First-principles data

AuCr(SO4)2 in C2/m by r²SCAN+U -> largest spin magnetic moment in an atom-centered sphere 2.43 μB
Cu2InIrO6 in C2/c by r²SCAN+U -> largest spin magnetic moment in an atom-centered sphere 0.44 μB, energy change from the most favourable altermagnetic order to the most favourable competing order -17 meV per magnetic atom